Calculated properties

## LaNiO3 [Pbcm]
r²SCAN results
largest atomic moment: 0.75 μB
magnetisation: 0.00 T
lead of parallel spins over the best other order: -2 meV per magnetic atom

## BaCr2RuO6 [Ama2]
r2SCAN+U results
largest atomic moment: 2.40 μB
magnetisation: 0.33 T
lead of parallel spins over the best other order: -43 meV per magnetic atom

## Cs4LiMgFe2(CN)12 [R-3m]
r²SCAN results
remark: the magnetic order is undecided
largest atomic moment: 0.46 μB
magnetisation: 0.02 T
size of the spin polarisation at Fermi level: 100 %
lead of parallel spins over the best other order: 0.0 meV per magnetic atom

## UPd5Ag2 [I4/mmm]
r²SCAN results
largest atomic moment: 1.84 μB
magnetisation: 0.00 T
size of the spin polarisation at Fermi level: 0.00 %
lead of parallel spins over the best other order: -5 meV per magnetic atom

## Ag6(TeO6)(O2) [P-1]
r2SCAN+rVV10 results
largest atomic moment: 0.54 μB
magnetisation: 0.00 T
lead of parallel spins over the best other order: -2 meV per magnetic atom

## Sc2HfN [R-3m]
r²SCAN results
remark: the magnetic order is undecided
largest atomic moment: 0.40 μB
magnetisation: 0.00 T
size of the spin polarisation at Fermi level: 0.00 %
lead of parallel spins over the best other order: -2 meV per magnetic atom

## full-Heusler Co2TiGe
r²SCAN results
largest atomic moment: 1.20 μB
magnetisation: 0.48 T
size of the spin polarisation at Fermi level: 100 %
lead of parallel spins over the best other order: 141 meV per magnetic atom
expt.: saturation moment per atom 0.5 μB (low temperature compared to Tc, SQUID magnetometry)

## MgNb2RuSe6 [Pmn2_1]
r2SCAN+rVV10 results
remark: the magnetic order is undecided
largest atomic moment: 0.13 μB
magnetisation: 0.00 T
size of the spin polarisation at Fermi level: 1 %
lead of parallel spins over the best other order: 2 meV per magnetic atom

## Ba2CuO2Se [P4/mmm]
r²SCAN results
largest atomic moment: 0.47 μB
magnetisation: 0.00 T
size of the spin polarisation at Fermi level: 0.00 %
lead of parallel spins over the best other order: -47 meV per magnetic atom

## ScTa3 [P4/mmm]
r²SCAN results
remark: the magnetic order is undecided
largest atomic moment: 0.63 μB
magnetisation: 0.02 T
size of the spin polarisation at Fermi level: 1 %
lead of parallel spins over the best other order: -4 meV per magnetic atom

## Ba3HgFe4(SO4)8 [P-3]
r2SCAN+U results
remark: the magnetic order is undecided
largest atomic moment: 4.07 μB
magnetisation: 0.11 T
lead of parallel spins over the best other order: -3 meV per magnetic atom

## MnSnVO6 [P-31c]
r2SCAN+U+rVV10 results
remark: the magnetic order is undecided
largest atomic moment: 2.75 μB
magnetisation: 0.45 T
lead of parallel spins over the best other order: 0.0 meV per magnetic atom

## EuZn7V16O48 [C2/m]
r²SCAN results
remark: the magnetic order is undecided
largest atomic moment: 6.36 μB
magnetisation: 0.10 T
lead of parallel spins over the best other order: 0.0 meV per magnetic atom

## CsFeF6 [Cmmm]
r2SCAN+U results
largest atomic moment: 2.51 μB
magnetisation: 0.00 T
lead of parallel spins over the best other order: -1 meV per magnetic atom

## Zr7Re(P2O7)8 [P-1]
PBE0 results
remark: the magnetic order is undecided
largest atomic moment: 1.48 μB
magnetisation: 0.03 T

## La2Co2S5 [Pnma]
HSE06+D3 results
largest atomic moment: 2.51 μB
magnetisation: 0.00 T
lead of parallel spins over the best other order: -32 meV per magnetic atom